Y2ZrInC (#123)
functional: DFT-r2SCAN
states at the Fermi level per eV per atom of its element (Y 4d): 0.43
states at the Fermi level per eV per atom of its element (Zr 4d): 1.03
states at the Fermi level per eV per atom of its element (In 5s): 0.004
states at the Fermi level per eV per atom of its element (In 5p): 0.016
states at the Fermi level per eV per atom of its element (C 2p): 0.070

MgNi12Ga3 (#123)
functional: DFT-r2SCAN
states at the Fermi level per eV per atom of its element (Ni 3d): 0.54
states at the Fermi level per eV per atom of its element (Ga 4s): 0.12
states at the Fermi level per eV per atom of its element (Ga 4p): 0.13